First-principles data

GGA-PBEsol predicts that AgRu$_4$MoNb$_2$ [#123] (-3% equibiaxial strain in (001), other strain components zero) has a density of states within about 0.2 eV of the Fermi level of 0.818 states/eV per atom, an energy relative to the unstrained cell of 47.28 meV/atom and a mean in-plane stress, positive in tension of -17.28 GPa. r2SCAN meta-GGA predicts that PdNi$_3$Ti$_3$ [#176] has a field gradient Vzz (Ti) of 1.48 ×10²¹ V/m², a field gradient's asymmetry (Ti) of 0.40, a quadrupole coupling size (Ti) of 8.83 MHz, a highest NQR line (Ti) of 1.86 MHz, a field gradient Vzz (Ni) of 6.00 ×10²¹ V/m² and a field gradient's asymmetry (Ni) of 0.42. r2SCAN meta-GGA gives Pd$_7$Ca$_2$SrB$_2$ [#166] a volume of 17 Å³/atom. optB88-vdW predicts that Sn$_4$GeSe$_5$ [#166] has a lowest optical phonon at the zone centre (negative if imaginary) of -71.53 cm⁻¹. r2SCAN+rVV10 gives Ac$_2$CeCs$_3$Te$_6$ [#12] a nearest neighbours (Ce–Te) of 3.24 Å, a nearest neighbours (Ac–Te) of 3.34 Å and a nearest neighbours (Cs–Te) of 3.81 Å. r2SCAN+rVV10 predicts that a (10$\bar{1}$1)-oriented Bi$_3$OTe$_3$ surface [#176] has a work function of 3.9 eV. r2SCAN+rVV10 predicts that GaAs(110) (F$\bar{4}$3m) with a BiInO$_3$(100) (Pna2$_1$) overlayer has a work of separation of 1.25 J/m², a shortest distance across of 1.89 Å and an interface dipole of -0.34 eV. r2SCAN shifted to the HSE06 gap gives Na2SnIr2S6 [C2/m] an onset of direct absorption at 1 per μm of 2.86 eV, a calculated onset above band gap of 0.16 eV, an onset of direct absorption at 10 per μm of 3.00 eV, a direct absorption at 589 nm of 0.00 per μm and an efficiency of an ideal solar cell 0.5 μm thick by direct absorption of 6.1 %. r2SCAN meta-GGA predicts that Al$_3$AgY$_2$ [#69] has a reflectance (450 nm) of 42 %, a reflectance (550 nm) of 42 %, a reflectance (633 nm) of 49 % and a reflectance (650 nm) of 51 %. r2SCAN meta-GGA predicts that Al$_2$BiSbO$_8$ [#65] has a rms displacement at 298 K (Bi, a) of 0.048 Å, a rms displacement at 298 K (Bi, b) of 0.064 Å, a rms displacement at 298 K (Bi, c) of 0.043 Å, a rms displacement at 298 K (Al, a) of 0.062 Å, a rms displacement at 298 K (Al, b) of 0.059 Å and a rms displacement at 298 K (Al, c) of 0.060 Å. PBEsol+DMFT at 600 K with a fixed double counting gives CoFeMnGe [#216] a magnetic ions' share of the states at the poorer edge of the gap by DMFT, taken as 0 if there is no gap or a wide band sets it of 0.00 %. r2SCAN meta-GGA gives Pb$_2$Tl$_2$O$_3$ [#15] an electrons per atom (filled shells, Pb 6p) of 1.2, a band centre from the valence band top (filled shells, Pb 6p) of -2.61 eV, an electrons per atom (filled shells, O 2p) of 4.9 and a band centre from the valence band top (filled shells, O 2p) of -2.28 eV.